Calculated properties

1. LaMg$_{16}$Al$_{12}$ in I$\bar{4}$3m: DFT (r2SCAN) electron occupation of the 5d subshell per lanthanum atom 2.9, La 5d-band center vs. E$_F$ (occupied states) -2.60 eV, electron occupation of the 4f subshell per lanthanum atom 0.2, La 4f-band center vs. E$_F$ (occupied states) -1.49 eV, electron occupation of the 3p subshell per aluminum atom 2.9, Al 3p-band center vs. E$_F$ (occupied states) -3.13 eV
2. C$_{24}$H$_{26}$Cl$_{14}$N$_4$Si in C2/m: r2SCAN+rVV10 electron occupation of the 2p subshell per nitrogen atom 3.6, mean energy of the filled nitrogen 2p states measured from the valence band edge -5.61 eV, electron occupation of the 1s subshell per hydrogen atom 0.7, mean energy of the filled hydrogen 1s states measured from the valence band edge -5.77 eV, electron occupation of the 3p subshell per silicon atom 1.9, mean energy of the filled silicon 3p states measured from the valence band edge -4.18 eV